| formula | space group | theory | unit cell volume (3 atoms) [Å³] | volume per atom [Å³] |
|---|---|---|---|---|
| PdZn2 | #164 | HSE | 45.10 | 15.03 |